Crystal, Space group, Theory, Result
Ca2 S6 Sc3, C2/m, r2SCAN+D3(BJ)-ATM, unit cell volume 464.9 Å³; number of atoms in the cell 22
cubic perovskite RbMgF3, Pm-3m, PBEsol, unit cell volume 67.07 Å³; number of formula units Z 1
zinc-blende GaSb, -, revPBE, unit cell volume (8 atoms) 245.1 Å³; volume per atom 30.64 Å³
Ga1 O2 Se1 Y1, P4mm, PBEsol, unit cell volume (5 atoms) 80.76 Å³
Ca2As, I4/mmm, PET-OMAD-S (machine-learned potential), unit cell volume 316.5 Å³; number of atoms in the cell 12
Br8 Ga1 Np1 Sn2, P2/m, r2SCAN+U, unit cell volume (12 atoms) 433.1 Å³; volume per atom 36.09 Å³
Co3 Ni2 Y1, Cmmm, r2SCAN, unit cell volume (12 atoms) 163.7 Å³
Ge1 Mg1 Mn1, P4/nmm, HSE06, unit cell volume 113.0 Å³; number of formula units Z 2